Simulation summary

compound & symmetry & case & functional & Eg (r²SCAN+G₀W₀+SOC) [eV] & CBM exchange splitting Δex (G₀W₀/r²SCAN + SOC) [eV] & energy of the lowest unoccupied d level above the conduction band minimum (G0W0 on r2SCAN, with SOC) [eV] \\
\hline
CrGeSbO6 & P42nm & start: r²SCAN & spin-polarised G₀W₀@r2SCAN (with r2SCAN+U's spin-orbit coupling added) & 3.37 & 0.00 & 0.72 \\